With rev-vdW-DF2, we obtain for AsI2 (P-1) a unit-cell parameter b of 7.006 Å, a unit-cell parameter c of 7.536 Å, a theoretical density of 4.926 g/cm3 and an avg. NN distance rNN of 2.606 Å.